Calculated properties

Formula & Symmetry & Case & Method & Result \\
\hline
tetragonal beryllium acetylide & #136 & - & HSE06+BSE & refractive index at 589 nm with excitons 2.659 \\
ZnV₀.₅Al₁.₅O₄ & #141 & random solid solution & r²SCAN+U & volume 9.7 Å³/atom \\